First-principles data

Compound, Symmetry, Functional, Energy at which direct absorption first reaches 1 per micrometre [eV], Calculated absorption threshold measured from the band-gap energy [eV], Energy at which direct absorption first reaches 10 per micrometre [eV], Direct-transition absorption coefficient α(589 nm) [per μm], Ideal solar cell efficiency for a 0.5 μm thick absorber with direct absorption only [%]
rhombohedral K2MgMnCl6, "R-3m, rhombohedral", r²SCAN+U+rVV10 shifted to the HSE06 gap, 6.04, 0.74, 6.62, 0.00, 0.0
SrB12H12, P31c, r²SCAN shifted to the HSE06 gap, 7.24, 0.13, 7.29, 0.00, 0.0